DFT results

ordered ZnTe0.25Se0.75 [P-43m] | r2SCAN+rVV10 | bulk/shear modulus ratio 2.23 | compressional wave velocity 4.30 km/s | speed of sound (transverse waves) 2.28 km/s | Debye sound velocity vD 2.54 km/s | TD 263 K | lower limit of lattice thermal conductivity 0.59 W/m·K
Ca3Zn4Sn2 [C2/m] | r2SCAN | maximum ρλ over the transport axes 45.8 ×10⁻¹⁶ Ω m²